DFT-LDA gives trigonal SnHfSe₄ (space group P-3m1) (+1% isotropic strain within the (0001) plane) a V/N of 24 A^3/atom.

r2SCAN meta-GGA gives hexagonal IrNiNb (space group P6₃/mmc) a V/N of 14 A^3/atom.